DFT results

1. Ta2V (P4/mmm): r2SCAN conventional cell volume (Z = 2) 99.15 Å³, volume per atom 16.52 Å³
2. TaGeAs (I4mm): HSE06 conventional cell volume 96.93 Å³, number of atoms in the cell 6, volume per atom 16.16 Å³
3. K2Rh5B4 (Fmmm): r2SCAN conventional cell volume (Z = 4) 633.6 Å³, volume per atom 14.40 Å³
4. Ag5Ge (Amm2): r2SCAN conventional cell volume 208.8 Å³, number of atoms in the cell 12, volume per atom 17.40 Å³
5. FeOCl-type zirconium nitride iodide: MACE-MPA-0+D3(BJ) (machine-learned potential) conventional cell volume 142.6 Å³, number of formula units Z 2
6. LuNiO3 (Pnma): PBE+U conventional cell volume 210.2 Å³, number of formula units Z 4
7. C24H30Ho2O18P6 (P-1): r2SCAN+rVV10 conventional cell volume 811.2 Å³, number of formula units Z 1
8. Cu4Sn (I4/m): r2SCAN conventional cell volume (10 atoms) 134.8 Å³
9. BeCu2SnSe4 (Fmm2): r2SCAN conventional cell volume 688.8 Å³, number of formula units Z 4
10. MnCo2Zn3 (Cmmm): PET-OMat-S (machine-learned potential) conventional cell volume 151.7 Å³, number of atoms in the cell 12
11. orthorhombic La2TiO5: PET-OMat-S (machine-learned potential) conventional cell volume (Z = 4) 502.4 Å³
12. InLa2 (I4/mmm): r2SCAN conventional cell volume (6 atoms) 187.4 Å³